DFT results

Compound	Space group	Method	Result
rubidium triiodide	Pnma	DFT-HSE06	calculated least direct gap 2.69 eV; calculated band gap with spin-orbit coupling 2.39 eV; calculated least direct gap with spin-orbit coupling 2.42 eV
CsRbAgF<sub>4</sub>	Cmcm	DFT-HSE06	calculated least direct gap 0.24 eV
K<sub>2</sub>HgBr<sub>2</sub>F<sub>2</sub>	I4/mmm	DFT-HSE06	calculated least direct gap 3.92 eV; calculated band gap with spin-orbit coupling 3.23 eV; calculated least direct gap with spin-orbit coupling 3.76 eV
C24H32N8O6S2	P-1	DFT-HSE06	calculated least direct gap 4.42 eV; calculated band gap with spin-orbit coupling 4.42 eV
AcAuO<sub>2</sub>	R-3m	r2SCANh	calculated least direct gap 3.43 eV; calculated band gap with spin-orbit coupling 3.11 eV; density 8.98 g/cm³; energy above competing phases 47 meV/atom
2H-vanadium(IV) selenide	-	DFT-HSE06	calculated least direct gap 0.89 eV
ZnBe<sub>3</sub>Te<sub>4</sub>	P-43m	DFT-HSE06	calculated least direct gap 2.71 eV
RaNiO3	P63/mmc	DFT-HSE06	calculated least direct gap 0.80 eV